crystal	symmetry	system	theory	result
Ba4Pa3VO12	Im-3m	-	DFT (r2SCAN)	mean Bader charge (Ba) 1.58 e; mean Bader charge (Pa) 2.76 e; mean Bader charge (V) 1.59 e; mean Bader charge (O) -1.35 e
tetragonal In2TeS2	I41md, tetragonal	-	r²SCAN+rVV10	mean Bader basin volume (In) 20.0 Å³; mean Bader basin volume (Te) 51.0 Å³; mean Bader basin volume (S) 31.9 Å³
TaNiB	Pnma	-	DFT (r2SCAN)	permittivity at 633 nm (ε1) 5.2; permittivity at 633 nm (ε2) 25
cubic NaBaHgBi intermetallic	F-43m, cubic	temperature: 300, bands: hse06, carriers: holes, doping: 19	phonons at Γ and the response to a field (r²SCAN+rVV10)	static permittivity, as AMSET was given it 31.2; polar phonon's effective energy 11 meV
Zr3RuRh2	P-3m1	(10-10) surface, 11.9 Å film	rMS-RPBEl	work function 3.48 eV
tetragonal Ti5MoRh4 intermetallic	P4/mmm, tetragonal	-	DFT (r2SCAN)	interband ε2 (3 eV) 19; interband ε2 (5 eV) 13
triclinic BiSi2Se6	P-1, triclinic	-	r²SCAN+rVV10	volume 30.6 Å³ per atom
rhombohedral Zr2RhAl3 intermetallic	R-3m, rhombohedral	-	DFT (r2SCAN)	nearest neighbours (Rh–Al) 2.60 Å; nearest neighbours (Zr–Al) 3.01 Å